DFT (PBE) predicts that ordered WGe0.5Si1.5 (P4mm, #99) has a conventional cell volume of 84.81 Å³, a number of atoms in the cell of 6 and a volume per atom of 14.13 Å³. DFT (PBEsol) gives CdI2-type PdTe2 a unit cell volume of 71.67 Å³ and a number of atoms in the cell of 3. DFT (PBEsol) predicts that MgLaAgSiGe (C2221, #20) has a conventional cell volume (Z = 4) of 406.3 Å³ and a volume per atom of 20.32 Å³. RPBE predicts that CaTaO2N (Pmc21) has a volume of the conventional unit cell of 258.4 Å³ and a number of atoms in the cell of 20. MACE-MPA-0 (machine-learned potential) gives CsRhSe2 (R-3m) a unit cell volume (hexagonal axes, Z = 3) of 313.3 Å³. r2SCAN meta-GGA predicts that Mo3O9·H2O (P1, #1) has a unit cell volume (Z = 1) of 179.8 Å³. r2SCAN+D3(BJ) gives Bi3SbS2Se2Te2 (Pm, #6) a cell volume of 301.0 Å³ and a number of atoms in the cell of 10. DFT (PBEsol) gives Hf2ZrTiO8 (Pmm2, #25) a cell volume of 128.2 Å³, a number of formula units Z of 1 and a volume per atom of 10.68 Å³. DFT (PBEsol) predicts that WSi4C5 (R3m) has a unit cell volume (hexagonal axes, Z = 3) of 324.8 Å³. r2SCAN+U predicts that EuMnTeO6 (P312, #149) has a volume of the unit cell (9 atoms) of 117.2 Å³. r2SCAN meta-GGA gives RhCu3Al4 (P4/mmm, #123) a unit cell volume of 104.1 Å³ and a number of formula units Z of 1. HSE06 hybrid DFT gives argyrodite Li6PO5Cl a unit cell volume of 553.8 Å³, a number of formula units Z of 4 and a volume per atom of 10.65 Å³. r2SCAN meta-GGA gives KNa3O2 (Pn-3m, #224) a conventional cell volume of 193.8 Å³ and a number of formula units Z of 2. r2SCAN meta-GGA predicts that Ta5Mo (P4/mmm, #123) has a unit-cell volume of 105.3 Å³ and a number of formula units Z of 1. PET-OMat-S (machine-learned potential) predicts that Ca2RhNi2 (Immm, #71) has a cell volume of 187.1 Å³ and a number of atoms in the cell of 10. r2SCAN+rVV10 predicts that Cs2NiO2 (I4/mmm) has a unit cell volume of 254.5 Å³, a number of formula units Z of 2 and a volume per atom of 25.45 Å³.